First-principles data

HSE predicts that CaWS₄ (P2/c, monoclinic) has a unit cell volume (Z = 2) of 266.1 Å³.
r²SCAN gives MgZnCd₂S₃Se (Cm, monoclinic) a unit cell volume of 383.7 Å³ and a number of formula units Z of 2.
r2SCAN+D3(BJ) predicts that MgPb₂I₆ (C2/m, monoclinic) has a unit cell volume (18 atoms) of 730.1 Å³.
MS2 gives Cr₂GeC MAX phase a unit cell volume (8 atoms) of 91.28 Å³ and a volume per atom of 11.41 Å³.
LDA gives CuHg₂AlTe₄ (Pmn2₁, orthorhombic) a unit cell volume (16 atoms) of 474.5 Å³.
r²SCAN gives Ba(O₂)₄ (I4₁/a, tetragonal) a unit cell volume (Z = 4) of 700.2 Å³ and a volume per atom of 19.45 Å³.
PBEsol+D3(BJ) predicts that BaSn₂ (Fd3̄m, cubic) has a unit cell volume (Z = 8) of 699.2 Å³ and a volume per atom of 29.13 Å³.
rSCAN predicts that rock-salt ZrC (Fm3̄m, cubic) has a unit cell volume of 103.7 Å³ and a number of atoms in the cell of 8.
r²SCAN predicts that Ge₅Si₉ (C2, monoclinic) has a unit cell volume (Z = 2) of 588.6 Å³.
HSE predicts that Ca₃PClBr₂ (P4/mmm, tetragonal) has a unit cell volume (7 atoms) of 197.7 Å³ and a volume per atom of 28.25 Å³.
r2SCAN+rVV10 predicts that NiC₂N₄H₂ (Pnnm, orthorhombic) has a unit cell volume of 176.2 Å³ and a number of formula units Z of 2.
vdW-DF3-opt2 gives TbB₄ (P4/mbm, tetragonal) a unit cell volume (20 atoms) of 201.4 Å³ and a volume per atom of 10.07 Å³.
HSE06+D3 gives ZnTe (F4̄3m, cubic) a unit cell volume of 220.6 Å³, a number of atoms in the cell of 8 and a volume per atom of 27.57 Å³.
HSE predicts that Ta₄Ir (I4/m, tetragonal) has a unit cell volume (Z = 2) of 170.7 Å³.
rVV10 gives GeSc₂Se₄ (R3m, rhombohedral) a unit cell volume (hexagonal axes, Z = 3) of 527.3 Å³.
AM05 predicts that CsNbB₂O₆ (Pmn2₁, orthorhombic) has a unit cell volume of 299.4 Å³ and a number of atoms in the cell of 20.
r²SCAN predicts that Cu₆Au₅Ga (Cmmm, orthorhombic) has a unit cell volume of 344.2 Å³ and a number of atoms in the cell of 24.
LDA gives ordered Sn₀.₉Si₀.₁ (R3m, rhombohedral) a unit cell volume (hexagonal axes) of 944.6 Å³ and a number of atoms in the cell of 30.
PET-OMat-S (machine-learned potential) gives elpasolite Cs₂NaBiCl₆ a unit cell volume of 1352 Å³, a number of atoms in the cell of 40 and a volume per atom of 33.80 Å³.
BLYP predicts that SrNi₂In₃ (P6/mmm, hexagonal) has a unit cell volume of 138.4 Å³ and a number of formula units Z of 1.
optPBE-vdW gives β-InSe a unit cell volume (Z = 4) of 252.6 Å³.
r²SCAN gives Ni₈OSe₁₅ (P1, triclinic) a unit cell volume of 437.5 Å³ and a number of atoms in the cell of 24.
r2SCAN+rVV10 predicts that KCaCl₃ (R3c, rhombohedral) has a unit cell volume (hexagonal axes, Z = 6) of 867.0 Å³.
SevenNet-l3i5 (machine-learned potential) gives Au3Zn (Pm-3m) a unit cell volume of 68.94 Å³ and a number of atoms in the cell of 4.
r2SCAN+rVV10 predicts that CrW₂Mo₂O₁₅ (P1̄, triclinic) has a unit cell volume (Z = 2) of 525.2 Å³ and a volume per atom of 13.13 Å³.
r²SCAN gives CdIr₂O₄ (Fd3̄m, cubic) a unit cell volume of 705.6 Å³ and a number of atoms in the cell of 56.
PET-OMAD-S (machine-learned potential) gives BeCdNCl (P3m1) a unit cell volume (Z = 1) of 68.79 Å³.
GGA-PBEsol gives YNiCuCd (R3m, rhombohedral) a unit cell volume (hexagonal axes) of 209.7 Å³ and a number of atoms in the cell of 12.
r²SCAN predicts that LiSbSi₂O₆ (C2/c, monoclinic) has a unit cell volume (Z = 4) of 508.4 Å³.
r²SCAN predicts that Ba3B12Se2 (I4/mmm) has a unit cell volume (34 atoms) of 497.8 Å³ and a volume per atom of 14.64 Å³.
r²SCAN predicts that BaMg₃O₄ (Pm3̄m, cubic) has a unit cell volume (8 atoms) of 108.6 Å³ and a volume per atom of 13.58 Å³.
r2SCAN+rVV10 gives Bi₇PtSb₂₄Se₄₈ (P1, triclinic) a unit cell volume of 2267 Å³ and a number of formula units Z of 1.